YMn3Al3GaO12 (R-3, rhombohedral) (magnetic configuration: parallel) was studied in PBEsol+SOC, where its largest single-site spin moment (m_max) equals 3.640 Bohr magnetons and its maximum absolute local orbital moment equals 0.010 Bohr magnetons.
TaNi2Ir (Amm2, orthorhombic) was studied in DFT (r2SCAN), where its average partial charge on tantalum by Bader partitioning equals 1.55 e, its average partial charge on nickel by Bader partitioning equals -0.26 e and its average partial charge on iridium by Bader partitioning equals -1.04 e.
WGe2 (tungsten digermanide) (I4/mmm, tetragonal) ((110) in-plane biaxial strain of +2.4%) was studied in DFT (r2SCAN), where its density of states within about 0.2 eV of the Fermi energy equals 0.260 states/eV per atom, its avg. Fermi velocity vF equals 4.545 10⁵ m/s, its ΔE vs. the undeformed cell equals 23.73 meV per atom and its average in-plane stress (σxx + σyy)/2 (tensile > 0) equals 9.819 GPa.
Within DFT (r2SCAN), K3NaTh2O6 (C2/c, monoclinic) is found to have a slope of Eg versus pressure of 95.5 meV/GPa, a calculated change in band gap per unit volumetric strain of -5.90 eV, a calculated hydrostatic deformation potential of the lowest direct gap (dE/d ln V) of -5.90 eV and a bulk modulus (K) of 61.8 GPa.
Ba4B8TeO19 (Cc) was studied in hybrid DFT (HSE06), where its calculated Eg^dir equals 5.72 eV, its calculated E_gap with SO coupling equals 5.65 eV and its calculated minimum direct band gap with spin-orbit coupling equals 5.73 eV.
I_Te in SnTe (tin(II) telluride) (Pnma, orthorhombic) (in the growth limit that most favours this defect) was studied in r2SCAN+rVV10 with HSE06 band edges, where its E_f(q = +1, EF = E_VBM) equals 0.34 eV and its E_f(q = 0, EF = E_VBM) equals 0.81 eV.
SrCF (C2/m) was studied in SOGGA11, where its lowest optical phonon frequency at Γ (imaginary shown as negative) equals 58.80 1/cm, its mean electronic dielectric constant ε∞ equals 2.498 and its n_avg (long-wavelength limit, mean over directions) equals 1.581.
the Mg3Te2Se(33-1) surface (Cc, monoclinic) was studied in r2SCAN+rVV10, where its specific surface energy equals 0.51 J m⁻².
The (100) surface of MnPtO4 (I41md) was studied in DFT (r2SCAN), where its specific surface energy equals 1.25 J m⁻².
Within DFT (r2SCAN), CaPt3P (P4/nmm, tetragonal) is found to have a plasma frequency along the a axis of 3.4 eV and a plasma frequency ωp along c of 4.3 eV.
Zr3Ni4Sb2As2 (I-42m) was studied in DFT (r2SCAN), where its longitudinal e_max equals 0.12 C m⁻², its largest longitudinal piezoelectric modulus d equals 1.0 pC/N, its largest shear component of the piezoelectric strain tensor equals 2.3 pC/N, its magnitude of the hydrostatic piezoelectric strain constant equals 0.0 pC/N, its piezoelectric voltage constant g33 maximized over crystal orientation equals 4.9 mV m/N and its max. thickness-mode k² equals 0.0 %.
CdZn2S2Se (R3m, rhombohedral) was studied in hybrid DFT (HSE06), where its calculated band gap Eg equals 1.75 eV.
Pd2NbIn (P4/mmm, tetragonal) was studied in DFT (r2SCAN), where its average partial charge on palladium by Bader partitioning equals -0.77 e, its average partial charge on niobium by Bader partitioning equals 1.03 e and its average partial charge on indium by Bader partitioning equals 0.51 e.
Within DFT (r2SCAN), Ti6In2P (P-62m, hexagonal) is found to have a crystal density of 5.73 g/cm3.
Within DFT (r2SCAN), CaAgF6 (C2/m) is found to have a mean atomic volume of 12.9 A^3/atom.
Within r2SCAN+rVV10, Sb_Te (6-fold site) in BaCaMnTe3 (Cmcm, orthorhombic) (1 of 18 replaced) (remark: not the ground state) is found to have a net μ_spin per cell of 29 Bohr magnetons and a largest single-site spin moment (m_max) of 4.448 Bohr magnetons.